Computed values

When Ba1 Sn3 Te4 [Cmmm] is calculated with r²SCAN+rVV10, the unit cell volume is 556.5 Å³, the number of formula units Z is 2 and the volume per atom is 34.78 Å³. We ran DFT (PBEsol) on Al2 Fe9 Pt1 [P-3m1] and found that its unit cell volume (Z = 1) is 141.3 Å³. We ran BEEF-vdW on Cu2 P2 Pb1 Sr1 [P-3m1] and found that its unit cell volume (6 atoms) is 126.2 Å³. When Ga1 In1 P2 [Cm] is calculated with PET-OMat-S (machine-learned potential), the unit cell volume (24 atoms) is 566.1 Å³. When Bi1 Nb1 Te4 [Imma] is calculated with PET-OMAD-S (machine-learned potential), the unit cell volume is 775.7 Å³, the number of formula units Z is 4 and the volume per atom is 32.32 Å³. When Dy2 Nd1 Rb3 S6 [C2/m] is calculated with r²SCAN+rVV10, the unit cell volume is 661.9 Å³ and the number of atoms in the cell is 24. When Cr1 O6 W1 [Pmma] is calculated with MACE-MPA-0 (machine-learned potential), the unit cell volume is 244.7 Å³, the number of atoms in the cell is 16 and the volume per atom is 15.29 Å³. When As2 Ge3 Se3 [Cm] is calculated with r²SCAN+rVV10, the unit cell volume is 431.2 Å³ and the number of formula units Z is 2. When TaNb5N10 [Cm] is calculated with hybrid DFT (HSE06), the unit cell volume is 405.3 Å³, the number of atoms in the cell is 32 and the volume per atom is 12.66 Å³. We ran DFT (r2SCAN) on B1 Os3 Si2 Zr3 [P-62m] and found that its unit cell volume is 135.2 Å³ and its number of formula units Z is 1. We ran r²SCAN+D3(BJ) on trigonal lithium hexafluorozirconate and found that its unit cell volume is 97.15 Å³, its number of formula units Z is 1 and its volume per atom is 10.79 Å³. When Rb1 S2 Y1 [R-3m] is calculated with RPBE, the unit cell volume (hexagonal axes) is 346.4 Å³ and the number of atoms in the cell is 12. We ran DFT (PBEsol) on V2Pd [C2/m] and found that its unit cell volume (6 atoms) is 80.84 Å³. We ran MS1 on HfTaNbAu [I4/mmm] and found that its unit cell volume (16 atoms) is 290.3 Å³. When Ga1 In1 S2 [P-6m2] is calculated with PET-OMAD-S+D3(BJ) (machine-learned potential), the unit cell volume is 178.4 Å³ and the number of atoms in the cell is 8. When As7 Cu3 Li1 O32 S1 Sr8 [Pm] is calculated with r²SCAN+U, the unit cell volume (52 atoms) is 795.6 Å³.